Computed values

When Co2Au2InSb [P-6m2] is calculated with r2SCAN (remark: another spin order may be lower), the net magnetic moment is 1.72 μB/formula unit. When Co3Be3SiB2 [P-62m] is calculated with PBEsol, the M_tot per f.u. is 0.00 Bohr magnetons. When NaBaLuF6 [P312] is calculated with r2SCAN, the net magnetic moment is 0.00 μB/formula unit. When AISe [R-3m] is calculated with r²SCAN+rVV10, the net moment per formula unit is 0.00 μB. We ran HSE06 on cristobalite-type boron arsenate [I-4] and found that its total magnetic moment is 0.00 μB per formula unit. We ran HSE06+D3 on Cs3AgZnGaSb3 [P-6] and found that its M_tot per f.u. is 0.00 Bohr magnetons. We ran r²SCAN+rVV10 on Hg3GaBr4 [P-1] and found that its M_tot per f.u. is 0.00 Bohr magnetons. We ran LDA on LaMnTiSi2 [I-4m2] (remark: another spin order may be lower) and found that its total magnetic moment per formula unit is 1.20 μB.